Calculated properties

Sb2Sc3 [Pnma] | r²SCAN | average atomic basin volume of scandium from Bader analysis 14.6 Å^3 | average atomic basin volume of antimony from Bader analysis 39.7 Å^3
Ba2Sb3 [P21/c] | r2SCAN+rVV10 | dE_g/dP -29.2 meV/GPa | calculated derivative of the band gap with respect to ln V 0.94 eV | calculated hydrostatic deformation potential of the lowest direct gap (dE/d ln V) 0.83 eV | K 32.3 GPa
NaO2Ta [P6_3/mmc] | LDA | θD^el 545.6 K
Co3Ni12Pt [P4/mmm] | r²SCAN | normalized volume derivative of the magnetic moment, (V/M)(dM/dV) 0.52 | K 216 GPa
O6PtSr3Zn [R-3c], substitutional Li on the Sr site (Li_Sr), under the most favorable growth conditions for the defect | r2SCAN with HSE06 band edges (remark: further charges may be stable) | energy of formation for net charge 0 with the electron chemical potential at the VBM 1.69 eV | energy of formation for net charge -1 with the electron chemical potential at the VBM 2.47 eV
Be4Ga2Ge2Si3Th5 [P-6m2], H at an interstitial site (H_i) | r²SCAN | Eb of one added H atom 0.35 eV | relaxation volume Ω_rel of an interstitial hydrogen atom 1.7 Å^3 | difference in total cell magnetic moment (with minus without one interstitial H atom) 0.00 μB
BiO6Rh3 [Cmmm] | r²SCAN | N_6s(EF) of Bi in states/(eV·Bi atom) 0.21 | N_6p(EF) of Bi in states/(eV·Bi atom) 0.050 | N_4d(EF) of Rh in states/(eV·Rh atom) 0.71 | N_2p(EF) of O in states/(eV·O atom) 0.26
Cs2F12MoV3 [R-3m] | r2SCAN+U | magnetic moment per atom 0.61 μB per atom
Cd3MgO6Zn2 [Pm], substitutional Al on the Zn site (Al_Zn) (site 1 of 2), substituted fraction x = 1/4 | WC (remark: doubtful: it includes the strain energy of another functional's geometry) | substitution energy -3.05 eV
RbPd2F5 [Imma] | r2SCAN and HSE06 | static relative permittivity 6.3
CoCs3O2 [Pnma] | r2SCAN+rVV10 | formation energy from the elements -1.23 eV atom⁻¹
C10H10N2S6Zn [C2/c], vacant Zn site (Va_Zn), Δμ from equilibrium with the host's decomposition products | r2SCAN+rVV10 with HSE06 band edges (remark: further charges may be stable) | defect formation energy E^f for a mid-gap Fermi level 0.86 eV